{"compound": "Ir5Cr", "space_group": "Cmmm", "method": "r²SCAN", "net moment [μB per atom]": 0.18}